Calculated properties

- rhombohedral Ni2AlTaO6 (R3, no. 146): r2SCAN+U enthalpy of formation -2.4 eV/atom
- orthorhombic Mg6Ir (Cmcm, no. 63): r2SCAN meta-GGA enthalpy of formation -0.2 eV/atom